Calculated properties

When Ba5Cr3O12F in P6_3 is calculated with r²SCAN+U, the unit cell volume is 737.1 Å³ and the number of atoms in the cell is 42.

When ScTi4Cu in P4/mmm is calculated with r²SCAN+SOC, the volume of the conventional unit cell (6 atoms) is 104.8 Å³.

When ScBeSi3 in Cmmm is calculated with DFT (PBE), the unit cell volume is 303.2 Å³ and the number of atoms in the cell is 20.

When CrMoO6 in P4/mmm is calculated with SevenNet-l3i5 (machine-learned potential), the unit cell volume (8 atoms) is 108.7 Å³.

We ran DFT (r2SCAN) on CsZnAlAs2 in I-4m2 and found that its unit cell volume (10 atoms) is 262.0 Å³ and its volume per atom is 26.20 Å³.

We ran MS-PBEl on HfRhPt in Imm2 and found that its unit cell volume is 97.27 Å³ and its number of formula units Z is 2.

We ran PET-OMat-S (machine-learned potential) on HgSnSTe in P4/mmm and found that its cell volume is 110.7 Å³ and its number of atoms in the cell is 4.

When Cs3Au3P2 in R-3m is calculated with hybrid DFT (HSE06), the conventional cell volume (hexagonal axes) is 801.7 Å³ and the number of formula units Z is 3.

When AuCu3In in Imma is calculated with DFT (r2SCAN), the cell volume V (20 atoms) is 293.0 Å³.

When Mn3Al2Si3O12 in Ia-3d is calculated with r²SCAN+U, the conventional cell volume (160 atoms) is 1570 Å³.

When NdNi4In in F-43m is calculated with MACE-MPA-0 (machine-learned potential), the cell volume V (Z = 4) is 366.9 Å³.

When Zn3AuGaS5 in P1 is calculated with r²SCAN+rVV10, the volume of the unit cell is 399.6 Å³ and the number of formula units Z is 2.

When face-centered cubic Pt is calculated with vdW-DF2, the cell volume V is 69.46 Å³, the number of atoms in the cell is 4 and the volume per atom is 17.36 Å³.

When InGaSeTe in P3m1 is calculated with PET-MAD-S 1.6+D3(BJ) (machine-learned potential), the cell volume V is 117.4 Å³ and the number of atoms in the cell is 4.

We ran DFT (r2SCAN) on Ba2PdAg3Ga4 in P-4m2 and found that its cell volume is 229.8 Å³ and its number of atoms in the cell is 10.

We ran DFT (PBEsol) on Sr2Ni2GeN in Immm and found that its unit cell volume (12 atoms) is 224.4 Å³.

We ran DFT (PBEsol) on Fr4BiAsP4 in Fmm2 and found that its unit cell volume (40 atoms) is 1583 Å³.

We ran DFT (r2SCAN) on CaWS4 in I4_1/a and found that its unit cell volume (Z = 4) is 585.8 Å³.

We ran PET-OMat-S (machine-learned potential) on Sr2NiPdSe4 in C2/m and found that its volume of the unit cell (Z = 2) is 410.5 Å³.

We ran rev-vdW-DF2 on Hf3Nb3CN5 in P4mm and found that its volume of the unit cell is 136.2 Å³, its number of atoms in the cell is 12 and its volume per atom is 11.35 Å³.

When Gd2O3 in Ia-3 is calculated with vdW-DF2, the volume of the conventional unit cell (Z = 16) is 1346 Å³.

We ran PET-MAD-S 1.6 (machine-learned potential) on Cu2Al2SeS3 in C2 and found that its cell volume is 305.7 Å³ and its number of formula units Z is 2.

We ran r²SCAN+U on CuAtO3(OH) in Pnma and found that its cell volume V (28 atoms) is 332.6 Å³.

When CsTaN2O8 in C2/m is calculated with DFT (r2SCAN), the volume of the conventional unit cell is 338.6 Å³ and the number of atoms in the cell is 24.